Simulation summary

LaRh<sub>3</sub>/Ge(001) interface by r2SCAN with HSE06 band edges (remark: this method failed its lab check) → n-type barrier height 0.54 eV